DFT results

Ba2InO3F (space group P4/nmm) was studied in r2SCAN meta-GGA, where its centre of the most intense infrared absorption band equals 259 cm-1, its integrated molar absorption coefficient of the strongest IR band equals 1114 km/mol, its summed IR intensity ΣI_IR equals 3844 km/mol and its highest longitudinal-optic (LO) polar mode frequency equals 633 cm-1.

Within r2SCAN with HSE06 band edges, Fe on Ga's site in GaAl3N4 (space group Pmn21) is found to have a transition level ε(2+/+) measured down from the CBM of 4.71 eV, a transition level ε(+/0) measured from the VBM of 0.76 eV, a transition level ε(+/0) measured down from the CBM of 4.20 eV, a transition level ε(0/-) measured from the VBM of 3.57 eV and a transition level ε(0/-) measured down from the CBM of 1.40 eV.

Within HSE06 hybrid DFT, the point defect V_Ga in monoclinic Ga₆O₁₄Sr₅ (space group P2₁/c) (site 4e at 0.39 0.06 0.21) is found to have a transition level ε(3+/2+) measured from the VBM of 0.55 eV, a transition level ε(3+/2+) measured down from the CBM of 4.21 eV, a transition level ε(2+/+) measured from the VBM of 0.72 eV, a transition level ε(2+/+) measured down from the CBM of 4.04 eV, a transition level ε(+/-) measured from the VBM of 1.67 eV and a transition level ε(+/-) measured down from the CBM of 3.10 eV.

Within AMSET without the carriers' screening of phonons (r2SCAN's bands fitted to HSE06's, with spin-orbit coupling), cubic AuCu₃O₂ (space group I4₁32) (temperature: 600, bands: hse06, carriers: electrons, doping: 19) is found to have an n-type Seebeck coefficient S (10¹⁹ cm⁻³, 600 K, AMSET) of -361 μV K⁻¹, a peak n-type thermoelectric power factor S²σ at 600 K from AMSET of 8.1 μW/(cm K²), an n-type PF_max at 600 K (AMSET, best axis) of 8.1 μW/(cm K²), an AMSET peak σS² along the most favourable axis divided by σS² along the least favourable axis at equal n-type doping and 600 K of 1.0 and a maximum figure of merit zT under electron doping at 600 K using an assumed lattice thermal conductivity of 0.38.

tetragonal B₂Rh₅Sc₂Ti (space group P4/mbm) was studied in r2SCAN meta-GGA, where its modulus of the titanium nuclear quadrupole coupling e²Qq/h equals 3.11 MHz, its highest pure quadrupole resonance frequency of titanium equals 0.666 MHz, its EFG Vzz (B) equals -0.26 ×10²¹ V/m², its (Vxx − Vyy)/Vzz at the B site equals 0.27, its modulus of the boron nuclear quadrupole coupling e²Qq/h equals 0.256 MHz and its highest pure quadrupole resonance frequency of boron equals 0.130 MHz.

amorphous In₁₂Zn₁₀.₅Sn₈.₉Si₇.₄O₆₁.₂ was studied in r2SCAN+rVV10 (remark: a learned potential made the glass), where its density ρ equals 5.571 g/cm^3, its Young's modulus equals 99.122 GPa, its mean cation coordination number equals 5.004, its bond length averaged over all bonds equals 2.016 Å and its formation energy E_f equals -1.976 eV per atom.

Within HSE06 with spin–orbit coupling, conduction electrons in monoclinic FLiO₃S (space group C2/m) is found to have a thermoelectric power (TEP) at 300 K with doping of 1e+18 per cubic centimetre of -434 μV K⁻¹, a thermoelectric power (TEP) at 300 K with doping of 1e+19 per cubic centimetre of -241 μV K⁻¹ and a thermoelectric power (TEP) at 300 K with doping of 1e+20 per cubic centimetre of -84 μV K⁻¹.

CoNiSi (space group Pnma) was studied in PBEsol+DMFT at 600 K with a fixed double counting, where its magnetic-ion PDOS normalized to the total DOS at the poorer DMFT gap edge (0 when the gap is absent or determined by a wide band) equals 0.00 % and its average long-lived magnetic moment of the Co atoms from DMFT equals 0.29 Bohr magnetons.

Within r2SCAN meta-GGA, cubic CuRhScZr (space group F4̄3m) (at 6 GPa) is found to have a lowest zone-center optical phonon frequency (negative if imaginary) of 96.78 cm-1.

trigonal CrF₆InSn (space group P3) was studied in r2SCAN+rVV10 (remark: doubtful; without LO-TO splitting), where its ω_max(Γ) equals 543 cm-1.

tetragonal Ga₂GdIr₂ (space group I4/mmm) (+1% uniaxial strain along [001]) was studied in PBEsol+U, where its density of electronic states g(E) within roughly 0.2 eV on either side of the Fermi level equals 0.497 states/eV per atom, its near-EF spin polarization equals -4.91 % and its maximum local spin moment equals 6.927 Bohr magnetons.

Within DFT-LDA, trigonal Ca₂In₂S₅ (space group P3̄m1) is found to have a lowest zone-center optical phonon frequency (negative if imaginary) of 30.95 cm-1.

orthorhombic BeF₄Hg (space group Cmcm) was studied in r2SCAN meta-GGA, where its bulk modulus B equals 79 GPa.

Within r2SCAN meta-GGA, cubic GeHf₃O₈ (space group P4̄3m) is found to have a ∂Eg/∂p of 18.1 meV/GPa, a calculated dE_g/d ln V of -4.51 eV, a calculated V(∂Eg^dir/∂V) of -4.68 eV and a B of 249 GPa.

tetragonal AlMoPt₂ (space group P4/mmm) was studied in AM05, where its lowest zone-center optical phonon frequency (negative if imaginary) equals 84.58 cm-1.

Within PBEsol+U, tetragonal HfNbO₄ (space group I4₁md) is found to have a centre of the most intense infrared absorption band of 464 cm-1, an integrated molar absorption coefficient of the strongest IR band of 2394 km/mol, a summed IR intensity ΣI_IR of 8773 km/mol and a highest longitudinal-optic (LO) polar mode frequency of 756 cm-1.

Within HSE06 hybrid DFT, tetragonal Li₂Rb₂SSe (space group P4mm) is found to have a calculated minimum direct band gap of 3.69 eV and a calculated electronic band gap Eg with SOC included of 3.54 eV.

Within r2SCAN+rVV10, rhombohedral BaO₆Rb₂Se₂ (space group R3̄m) is found to have a CBM effective mass of 1.90 m₀.

Be on B's site in K4B10O15(OH)4 (space group C2/c) (site 8f at 0.04 0.34 0.83) was studied in r2SCAN with HSE06 band edges (remark: further charges may be stable), where its zero-phonon line energy E_ZPL for capture of an electron by the defect with charge 0 equals 5.23 eV, its average vibrational quantum for electron capture by a centre of charge 0 equals 125 meV, its luminescence peak if a centre of charge 0 captures an electron radiatively equals 3.64 eV and its emission linewidth at 300 K for electron capture by the 0 charge state equals 1.06 eV.

monoclinic C₁₀H₇Cu₃I₂N₂S (space group C2/m) was studied in r2SCAN+rVV10, where its electron effective mass parallel to the layers equals 4.1 m₀, its DOS effective mass md* of the conduction band equals 5.2 m₀, its electron effective density of states (Nc) at 300 K equals 2.9e+20 per cm³, its ΔE to next CB equals 0.02 eV, its mh* equals 2.3 m₀ and its in-plane hole mass equals 1.6 m₀.

triclinic C₁₁H₁₅N₃O₇ (space group P1̄) was studied in r2SCAN with spin–orbit coupling, where its valence-band spin-splitting energy equals 0.00 meV, its spin-splitting coefficient αVB equals 0.00 eV Å, its conduction band spin-splitting energy equals 0.00 meV and its SOC-induced spin-splitting parameter α (conduction band) equals 0.00 eV Å.

Within r2SCAN+rVV10, the orthorhombic RuB₂(110)/orthorhombic YGe(010) interface is found to have a work of separation of 2.83 J m-2, a shortest nearest-neighbour distance across the interface of 2.18 Å and a work function difference (RuB₂ minus YGe) of 0.877 eV.

triclinic C₁₆H₄Br₄N₄ (space group P1̄) was studied in MVS, where its calculated electronic band gap equals 1.82 eV.

Within r2SCAN+rVV10, monoclinic CrSe₄Te (space group C2/m) is found to have an occupation n_3d per Cr atom of 4.8, a centroid of the occupied Cr 3d PDOS (EF = 0) of -2.25 eV, an occupation n_5s per Te atom of 1.9, a centroid of the occupied Te 5s PDOS (EF = 0) of -12.20 eV, an occupation n_5p per Te atom of 3.2 and an occupation n_4p per Se atom of 4.4.

orthorhombic AuBiCsRb (space group Ama2) was studied in r2SCAN meta-GGA, where its lowest zone-center optical phonon frequency (negative if imaginary) equals 23.30 cm-1.

Within r2SCAN+U, tetragonal CrHfO₆V (space group P4₂nm) is found to have a CBM effective mass of 1.80 m₀.

VMo4 (space group R-3m) was studied in r2SCAN meta-GGA, where its spectral width of the hyperbolic regime equals 0.00 eV and its mean imaginary part of the interband dielectric function from 800 to 2500 nm equals 35.

Within r2SCAN+rVV10, triclinic Ba₂GaLaTe₅ (space group P1̄) is found to have a DOS effective mass md* of the conduction band of 0.62 m₀, an electron effective density of states (Nc) at 300 K of 1.2e+19 per cm³, a ΔE to next CB of 0.26 eV, a mh* of 0.57 m₀, a density-of-states mass md* for holes of 0.72 m₀ and a valence-band effective DOS at 300 K of 1.5e+19 per cm³.

Within r2SCAN meta-GGA, Li3ReO4 (space group P2/c) is found to have a hole effective mass mh* at 6° from [001] of 0.51 m₀, a mh* (6° from a*) of 2.6 m₀ and a b-axis hole effective mass of 2.8 m₀.

Fm-3m Rh(100) on I41/a AgTcO4(001) was studied in r2SCAN+rVV10 (remark: this method failed a lab check: work of separation), where its work of separation equals 1.58 J m-2.

Within r2SCAN+rVV10, P-3m1 Ge2As2Te5(0001) on Pm-3m BaSnO3(100) is found to have a work of separation of 0.48 J m-2, a shortest nearest-neighbour distance across the interface of 3.10 Å and an interfacial dipole energy of -0.62 eV.

orthorhombic B₄Mg₂Rh₅ (space group Fmmm) was studied in r2SCAN meta-GGA, where its imaginary part of the interband dielectric function at 0.5 eV equals 23, its imaginary part of the interband dielectric function at 0.75 eV equals 27, its imaginary part of the interband dielectric function at 1 eV equals 26, its imaginary part of the interband dielectric function at 1.25 eV equals 28, its imaginary part of the interband dielectric function at 1.5 eV equals 24 and its imaginary part of the interband dielectric function at 2 eV equals 16.